First-principles data

Cu4MgCe in F-43m, cubic was studied in r2SCAN meta-GGA, where its density equals 7.34 g/cm³, its energy above competing phases equals 0 meV/atom, its cohesive energy equals 3.69 eV/atom and its states at Fermi level equals 0.66 per eV per atom.
the Ba2In2O5 (100)/monoclinic Ga2O3 (100) heterojunction, lattice match 2 was studied in r2SCAN+rVV10 with HSE06 band edges, where its valence offset (film less substrate) equals 3.35 eV and its conduction offset (film less substrate) equals 1.36 eV.
corundum-type Nb2Mg4O9 was studied in HSE06 hybrid DFT, where its calculated band gap equals 5.3 eV.
Within r2SCAN+rVV10 and r2SCAN, Se3S2 in Cc is found to have an elastic constant (C46) of 2.1 GPa.